Calculated properties

At the r²SCAN+rVV10 level, Zr2RhCu intermetallic in P21/m shows an a-axis plasma frequency of 3.13 eV, a b-axis plasma frequency of 2.83 eV, an ω_p,c of 2.99 eV and a highest Drude plasma frequency along any direction of 3.14 eV.